Computed values

With r2SCAN, we obtain for cubic ZrO2 in Fm-3m a Fröhlich polaron constant α of conduction electrons of 2.10, a polaronic binding energy of a conduction electron of 178 meV, a polaron-renormalized electron effective mass of 1.5 m_0, a Frohlich coupling strength for holes of 2.17, a polaronic binding energy of a hole of 184 meV and a polaronic hole mass of 1.4 m_0.

Calculations on KLiAgSbSe2S2 in C2 with r2SCAN+rVV10 yield a bulk modulus K of 29 GPa.

Calculations on CsK2Sn2Cl7 in Imm2 with r2SCAN+rVV10 shifted to the HSE06 gap yield a static index of refraction (electronic only) of 1.89, a high-frequency relative permittivity of 3.58, a real refractive index (589 nm) of 2.01, a birefringence in the long-wavelength limit of 0.170, a 589 nm birefringence of 0.283 and a νd of 7.7.

Calculations on electrons as charge carriers in ordered Mg0.25Zn0.75Se in P-43m with PBEsol on HSE06 bands yield a total density-of-states effective mass at 300 K of 0.15 m_0, a 300 K effective density of states of the band of 0.15 ×10¹⁹ per cm³, a S (model, 1e18 cm⁻³, 300 K) of -220 uV/K, a calculated maximum power factor S²σ at T = 300 K of 4.5 μW/(cm K²), a high-frequency relative permittivity of 5.50 and a low-frequency dielectric constant ε(0) of 8.6.